When TiF3 in C2/c, No. 15 is calculated with r2SCAN+U, the Curie point is 29 K, the mean-field ordering temperature is 41 K, the paramagnetic Curie–Weiss temperature is 41 K, the energy width of the spin-wave spectrum is 45 meV, the Dsw is 49 meV Å² and the micromagnetic exchange constant is 0.35 pJ/m. As measured, TiF3 (VF3 type, R-3c) has a Curie-Weiss temperature of -75 K.
When V2Co3O8 in Cmc2_1, No. 36 is calculated with r2SCAN+U, the Curie point is 20 K, the mean-field ordering temperature is 32 K, the paramagnetic Curie–Weiss temperature is 31 K, the energy width of the spin-wave spectrum is 9.4 meV, the Dsw is 10 meV Å² and the micromagnetic exchange constant is 0.26 pJ/m. Experiment gives V2Co3O8 (kagomé staircase, Cmce) a Curie-Weiss temperature of 14 K.